First-principles data

Calculations on Ca2CuLa (P4mm) with DFT-r2SCAN yield a principal component of the electric field gradient at the lanthanum site of -4.80 ×10²¹ V/m², an asymmetry parameter of the electric field gradient at La of 0.00, a La quadrupolar coupling constant CQ (absolute value) of 23.9 MHz, a maximum lanthanum nuclear quadrupole resonance (NQR) frequency of 5.13 MHz, a principal component of the electric field gradient at the copper site of 0.30 ×10²¹ V/m² and an asymmetry parameter of the electric field gradient at Cu of 0.00.
Calculations on Ba2SiTe4 (P21/m) with r2SCAN+rVV10 yield a principal component of the electric field gradient at the silicon site of -0.78 ×10²¹ V/m² and an asymmetry parameter of the electric field gradient at Si of 0.85.
Calculations on Al2FeZn (P4/mmm) with DFT-r2SCAN yield a principal component of the electric field gradient at the aluminum site of 0.28 ×10²¹ V/m², an asymmetry parameter of the electric field gradient at Al of 0.00, an Al quadrupolar coupling constant CQ (absolute value) of 0.987 MHz and a maximum aluminum nuclear quadrupole resonance (NQR) frequency of 0.296 MHz.
With DFT-r2SCAN, we obtain for B4Co2Mo (Immm) a principal component of the electric field gradient at the molybdenum site of 3.08 ×10²¹ V/m², an asymmetry parameter of the electric field gradient at Mo of 0.83, a Mo quadrupolar coupling constant CQ (absolute value) of 1.64 MHz, a maximum molybdenum nuclear quadrupole resonance (NQR) frequency of 0.445 MHz, a principal component of the electric field gradient at the cobalt site of 1.88 ×10²¹ V/m² and an asymmetry parameter of the electric field gradient at Co of 0.43.